Computed values

Q: What does r2SCAN+rVV10 give for amorphous Si0.58B0.42O1.347N0.296 (remark: a learned potential made the glass)?
A: The average B Born effective charge Z* is 2.19 e, the average N Born effective charge Z* is -1.91 e, the average O Born effective charge Z* is -1.65 e and the average Si Born effective charge Z* is 3.22 e.

Task: estimate the r2SCAN result for CuAuGa2O4 (P-6m2) (calculated at 300 K).
Answer: lattice contribution to the thermal conductivity 20 W m-1 K-1, lattice thermal conductivity without isotope scattering 20 W m-1 K-1, κph with boundary scattering for 100 nm grains 10 W m-1 K-1, thermal diffusivity due to phonons 7.1 mm²/s, CV 2.83 MJ/(m³ K) and anharmonic phonon line width in % of frequency (heat-capacity-weighted average) 1.5

Task: estimate the r2SCAN result for Ba3Pt4In4 (Immm).
Answer: absorption cross section per unit volume of a small sphere in water from 400 to 700 nm 15 μm²/μm³ and absorption cross section per unit volume of a small sphere in water from 700 to 1350 nm 7.2 μm²/μm³

Q: What does r2SCAN with HSE06 band edges give for a substitutional lithium impurity at the strontium site (Li_Sr) in SrTiO3 (P4mm) (at the allowed chemical potentials that minimize its formation energy) (remark: By its imaginary polar vibration the perfect crystal would distort at 0 K, and these numbers are for the undistorted form)?
A: The energy of defect formation with the Fermi level at the gap centre is 0.98 eV.

Q: What does r2SCAN give for Li3Pb (Fm-3m)?
A: The unscreened plasma frequency is 5.9 eV, the vF,rms is 0.88 ×10⁶ m/s, the density of states at the Fermi level for both spins is 0.31 per eV per atom, the λe-ph is 0.49, the electron–phonon transport coupling constant λtr is 0.48 and the phonon energy at 50% of the integrated transport EPC strength λtr is 7.8 meV.

Q: What does LDA give for bcc Mo?
A: The ν (Hill average) is 0.304, the polycrystalline longitudinal sound velocity is 6.616 km/s, the speed of sound (shear waves, polycrystal) is 3.513 km/s and the Debye temperature derived from elastic moduli is 473.9 K.
When Mo (Im-3m) is measured, the Poisson's ratio is 0.32 (isotropic), the longitudinal speed of sound is 6.3 km/s, the transverse speed of sound is 3.49 km/s and the Debye temperature is 379 K (calorimetric).

Q: What does r2SCAN give for Nb2Co2Au (P4/mbm)?
A: The logarithmic derivative of the magnetic moment with respect to volume is 3.24 and the bulk modulus under hydrostatic loading is 192 GPa.

Q: What does r2SCAN give for the (010) surface of Y5Ge6 (Cmmm)?
A: The r2SCAN energy change on adsorption of N2 without dissociation is -0.76 eV.

Task: estimate the HSE06 result for Na3SiTe3 (C2/m).
Answer: computed Eg 2.32 eV

Task: estimate the r2SCAN result for K2GeS6O21 (P-3).
Answer: energy separation ΔE to the next valence band 0.00 eV

Q: What does r2SCAN give for Sn migration by the interstitial mechanism in CdTe (zinc-blende, charge +2) (remark: this method missed its lab check)?
A: The 3D migration barrier is 0.81 eV.

Task: estimate the r2SCAN result for Pd2Hg5 (P4/mbm).
Answer: ε2 at 3 eV excluding the intraband (Drude) term 10 and ε2 at 5 eV excluding the intraband (Drude) term 4.6